Calculated properties

* geikielite (MgTiO3) (space group R-3): rigid-ion Morse (force field) unit-cell volume (hexagonal axes) 317.1 Å³, number of atoms in the cell 30, volume per atom 10.57 Å³
* ThRhSi$_3$ (space group No. 107): r²SCAN unit-cell volume (10 atoms) 175.7 Å³, volume per atom 17.57 Å³
* GeAs$_2$S$_2$Te$_2$ (space group No. 44): GGA-PBE unit-cell volume (14 atoms) 384.2 Å³, volume per atom 27.44 Å³
* ordered W$_{0.5}$Mo$_{0.5}$O$_3$ (space group No. 51): PET-MAD-S 1.6 (machine-learned potential) unit-cell volume 225.7 Å³, number of atoms in the cell 16, volume per atom 14.11 Å³
* LiVSi$_2$O$_6$ pyroxene: r2SCAN+D3(BJ) unit-cell volume (40 atoms) 411.3 Å³
* KInS2 (space group Pna21): PET-OMAD-S+D3(BJ) (machine-learned potential) unit-cell volume 412.8 Å³, number of atoms in the cell 16
* MnCuGa (space group P63/mmc): r²SCAN unit-cell volume 82.56 Å³, number of atoms in the cell 6
* MgHfPtZn (space group No. 216): GGA-PBEsol unit-cell volume 266.2 Å³, number of formula units Z 4